- IrPt$_{2}$ (space group P$\bar{3}$m1): PET-OMAD-S (machine-learned potential) conventional cell volume 44.07 Å³, number of atoms in the cell 3
- RuSi$_{3}$ (space group P2$_{1}$): r2SCAN meta-GGA conventional cell volume 1294 Å³, number of atoms in the cell 80